First-principles data

AgMoO₆P (No. 14), N dopant on an O site (N_O)
functional: the study of a defect (r2SCAN, along one configuration coordinate)
HR factor of the defect: 10.8
acceptor emission bandwidth at RT: 0.567 eV